{"formula": "monoclinic ScWN3", "sg": "P21/m, No. 11", "case": "hydrogen interstitial, defect formation energy minimized over growth conditions", "xc": "r2SCAN with HSE06 band edges", "remark": "further charges may be stable", "E_f(q = +1, EF = E_VBM) [eV]": -1.17, "E_f(q = -1, EF = E_VBM) [eV]": 3.82}
{"formula": "GeGaSbSe", "sg": "P3m1", "xc": "HSE06+D3(BJ)", "calculated band-gap energy [eV]": 0.49}
{"formula": "monoclinic K2Tl(CO3)2", "sg": "C2/m, No. 12", "xc": "r2SCAN meta-GGA", "absorption cross section per unit volume of a small sphere in water from 400 to 700 nm [μm²/μm³]": 7.2, "absorption cross section per unit volume of a small sphere in water from 700 to 1350 nm [μm²/μm³]": 19}
{"formula": "hexagonal Sc6AlAs2", "sg": "P-62m, No. 189", "xc": "r2SCAN meta-GGA", "saturation magnetic polarisation Js [T]": 0.36, "spin polarization at the Fermi level [%]": -51}
{"formula": "NbRuSi", "sg": "P-6m2", "case": "+2% biaxial strain in the (10-10) plane", "xc": "rev-vdW-DF2", "mean atomic volume [Å3/atom]": 15.4}
{"formula": "tetragonal TaPd3Zn2", "sg": "P4/mmm, No. 123", "xc": "r2SCAN meta-GGA", "magnitude of the Zn quadrupole coupling constant [MHz]": 2.00, "highest NQR transition frequency for Zn [MHz]": 0.600}
{"formula": "TaNb2Fe5B2", "sg": "P4/mbm", "xc": "r2SCAN meta-GGA", "mean atomic volume [Å3/atom]": 11.5}
{"formula": "tetragonal InHCl", "sg": "I4/mmm, No. 139", "case": "2 GPa", "xc": "G0W0+BSE", "binding energy Eb of the lowest-energy direct exciton [eV]": 0.472, "excitation energy of the lowest-lying bright excitonic state [eV]": 3.850, "index of refraction at 589 nm (excitons included)": 2.341}